Calculations on Cl3H4NSn (R3, #146) with DFT-LDA (remark: doubtful: it relaxed to a cell whose proportions differ from the given one's by over 8%) yield a volume of the unit cell (hexagonal axes, Z = 3) of 469.9 Å³.

With PBEsol+D3(BJ), we obtain for AlH5K2 (P4/mmm, #123) a unit cell volume (8 atoms) of 112.1 Å³.

With EAM (force field), we obtain for Pt5Ni3 (Cmm2) a unit-cell volume of 212.8 Å³, a number of formula units Z of 2 and a volume per atom of 13.30 Å³.

With PET-OMAD-S (machine-learned potential), we obtain for AlN3ScY (P3m1, #156) a unit-cell volume (Z = 1) of 67.25 Å³.

With GGA-PBEsol, we obtain for C4Ge4Pb3Si5 (Pm, #6) a unit cell volume (16 atoms) of 278.8 Å³ and a volume per atom of 17.43 Å³.

With r²SCAN, we obtain for C2CaEuO6 (Pmn21, #31) a conventional cell volume of 240.8 Å³, a number of formula units Z of 2 and a volume per atom of 12.04 Å³.

Calculations on F6NbZn (P312, #149) with r2SCAN+rVV10 yield a volume of the conventional unit cell of 99.81 Å³ and a number of formula units Z of 1.

With HSE06+D3, we obtain for HOF (P212121) (remark: doubtful: two programs disagree under rVV10) a cell volume (12 atoms) of 120.7 Å³.

With GGA-PBEsol, we obtain for AgAlB4 (Immm, #71) a cell volume of 112.1 Å³ and a number of formula units Z of 2.

With r²SCAN, we obtain for Ru7Ta16 (I4/mmm, #139) a unit cell volume (Z = 2) of 764.1 Å³.

With GGA-PBEsol, we obtain for Ge3SiTi2 (C2, #5) a volume of the conventional unit cell (12 atoms) of 181.1 Å³.

With BEEF-vdW, we obtain for ScZn2 (P-62m, #189) a unit cell volume of 159.5 Å³ and a number of formula units Z of 3.

With HSE06+D3, we obtain for C5H5N3S (P-1) a volume of the conventional unit cell of 304.2 Å³ and a number of atoms in the cell of 28.

Calculations on C3MoTiW (R3m, #160) with r²SCAN yield a unit-cell volume (hexagonal axes) of 185.6 Å³ and a number of formula units Z of 3.

With GGA-PBE, we obtain for HfNbO8Zr2 (Pmm2, #25) a unit cell volume of 135.3 Å³ and a number of atoms in the cell of 12.

Calculations on Cu2SnSiP4 (Fmm2) with r²SCAN yield a cell volume of 616.5 Å³, a number of formula units Z of 4 and a volume per atom of 19.26 Å³.